Within DFT-HSE06, RbNa2LiSc4O8 [P63/mmc] is found to have a calculated E_g of 5.27 eV.